r2SCAN+rVV10 predicts that amorphous Nb61La17Ti12Si10 oxide (remark: a learned potential made the glass) has a Cahill–Pohl κ<sub>min</sub> at 300 K of 0.87 W/m-K, a Cahill-Pohl minimum thermal conductivity at high temperature of 0.96 W/m-K, a longitudinal sound velocity of 4.83 km/s and a transverse sound velocity of 2.58 km/s.
r2SCAN+rVV10 predicts that SiAsSe glass (atomic ratio Si:As:Se = 13:31:56) (remark: a learned potential made the glass; its conductivities tend to be high) has a Cahill–Pohl κ<sub>min</sub> at 300 K of 0.25 W/m-K, a Cahill-Pohl minimum thermal conductivity at high temperature of 0.25 W/m-K, a longitudinal sound velocity of 2.15 km/s and a transverse sound velocity of 1.12 km/s.
r2SCAN+rVV10 gives amorphous Sn38In32Si30 oxide (remark: a learned potential made the glass) a Cahill–Pohl κ<sub>min</sub> at 300 K of 0.90 W/m-K, a Cahill-Pohl minimum thermal conductivity at high temperature of 1.0 W/m-K, a longitudinal sound velocity of 4.89 km/s and a transverse sound velocity of 2.57 km/s.
r2SCAN+rVV10 gives amorphous C84H11Si5 at 2.723 g/cm³ (remark: a learned potential made the glass) a Cahill–Pohl κ<sub>min</sub> at 300 K of 1.9 W/m-K, a Cahill-Pohl minimum thermal conductivity at high temperature of 4.3 W/m-K, a longitudinal sound velocity of 13.2 km/s and a transverse sound velocity of 7.80 km/s.
r2SCAN+rVV10 gives SiC<sub>0.156</sub>N<sub>0.406</sub> glass (ρ = 2.445 g/cm³) (remark: a learned potential made the glass) a Cahill–Pohl κ<sub>min</sub> at 300 K of 1.3 W/m-K, a Cahill-Pohl minimum thermal conductivity at high temperature of 1.7 W/m-K, a longitudinal sound velocity of 8.37 km/s and a transverse sound velocity of 5.16 km/s.
r2SCAN+rVV10 predicts that SiN:H glass (79 at.% Si, 16 at.% N and 5 at.% H, ρ = 2.418 g/cm³) (remark: a learned potential made the glass) has a Cahill–Pohl κ<sub>min</sub> at 300 K of 1.1 W/m-K, a Cahill-Pohl minimum thermal conductivity at high temperature of 1.4 W/m-K, a longitudinal sound velocity of 7.88 km/s and a transverse sound velocity of 4.52 km/s.
r2SCAN+rVV10 gives Hf<sub>16.2</sub>Y<sub>11.4</sub>Al<sub>9.2</sub>O<sub>63.2</sub> glass (remark: a learned potential made the glass) a Cahill–Pohl κ<sub>min</sub> at 300 K of 0.98 W/m-K, a Cahill-Pohl minimum thermal conductivity at high temperature of 1.1 W/m-K, a longitudinal sound velocity of 5.29 km/s and a transverse sound velocity of 2.74 km/s.
r2SCAN+rVV10 gives amorphous Zr84Al16 oxide (remark: a learned potential made the glass) a Cahill–Pohl κ<sub>min</sub> at 300 K of 1.1 W/m-K, a Cahill-Pohl minimum thermal conductivity at high temperature of 1.3 W/m-K, a longitudinal sound velocity of 6.19 km/s and a transverse sound velocity of 3.21 km/s.
r2SCAN+rVV10 predicts that amorphous Ti51Al31Zr18 oxide (remark: a learned potential made the glass) has a Cahill–Pohl κ<sub>min</sub> at 300 K of 1.3 W/m-K, a Cahill-Pohl minimum thermal conductivity at high temperature of 1.5 W/m-K, a longitudinal sound velocity of 6.81 km/s and a transverse sound velocity of 3.55 km/s.
r2SCAN+rVV10 gives Nb<sub>20.6</sub>Si<sub>6.5</sub>Ta<sub>2.4</sub>O<sub>70.5</sub> glass (remark: a learned potential made the glass; the cells have voids) a Cahill–Pohl κ<sub>min</sub> at 300 K of 0.85 W/m-K, a Cahill-Pohl minimum thermal conductivity at high temperature of 0.93 W/m-K, a longitudinal sound velocity of 4.66 km/s and a transverse sound velocity of 2.67 km/s.
r2SCAN+rVV10 gives La<sub>19.8</sub>Hf<sub>16.8</sub>O<sub>63.4</sub> glass (remark: a learned potential made the glass) a Cahill–Pohl κ<sub>min</sub> at 300 K of 0.74 W/m-K, a Cahill-Pohl minimum thermal conductivity at high temperature of 0.80 W/m-K, a longitudinal sound velocity of 4.40 km/s and a transverse sound velocity of 2.20 km/s.
r2SCAN+rVV10 predicts that amorphous Ta41Hf33Ge26 oxide (remark: a learned potential made the glass) has a Cahill–Pohl κ<sub>min</sub> at 300 K of 0.77 W/m-K, a Cahill-Pohl minimum thermal conductivity at high temperature of 0.83 W/m-K, a longitudinal sound velocity of 3.98 km/s and a transverse sound velocity of 2.24 km/s.